Calculated properties

crystal  symmetry  case  method  κ_L ∥ a (within one 100 nm grain) [W/m-K]  single-grain lattice thermal conductivity κ_l (b axis, 100 nm grain) [W/m-K]  grain-interior phonon thermal conductivity parallel to c at 100 nm grain size [W/m-K]
rhombohedral CuAl₂Cr₃Se₈  R3m  temperature: 300 K  r²SCAN  4.0  4.0  3.9
monoclinic CaLa₂F₈  C2/m  temperature: 300 K  r²SCAN  1.5  2.1  1.7
tetragonal GaCrMoO₆  P4₂nm  temperature: 300 K  r²SCAN+U  6.2  6.2  5.0
monoclinic Fe(TeO₃)F  P2₁/c  temperature: 300 K  r²SCAN+U  3.4  2.8  3.4
monoclinic Mg₂CdO₃  Cc  temperature: 300 K  r²SCAN  8.2  6.2  9.3
orthorhombic Y₃VO₆  Cmc2₁  temperature: 600 K  r²SCAN+U  2.0  1.9  2.6
rhombohedral Eu₃As₂S₈  R3̄c  temperature: 300 K  r²SCAN+rVV10  0.30  0.30  0.55
γ-MnO₂  C2/m  temperature: 600 K  r²SCAN+U  11  28  8.9